DFT results

| Compound | Symmetry | Theory | Calculated min. direct gap [eV] |
|---|---|---|---|
| Ba2EuRuO6 (barium europium ruthenium oxide) | C2/m | HSE06 | 2.31 |